| formula | space group | method | result |
|---|---|---|---|
| ordered Si₀.₅Ge₀.₅ | P-3m1 | rSCAN | volume of the conventional unit cell (4 atoms) 85.66 Å³ |
| Sr3Lu4O9 | R3 | SevenNet-0 (machine-learned potential) | unit cell volume (hexagonal axes) 743.4 Å³; number of formula units Z 3 |
| C | R-3m | DFT-LDA | unit cell volume (hexagonal axes) 106.4 Å³; number of atoms in the cell 12 |
| SnAl₄Te₄ | I-4 | r2SCAN meta-GGA | unit-cell volume (18 atoms) 568.6 Å³; volume per atom 31.59 Å³ |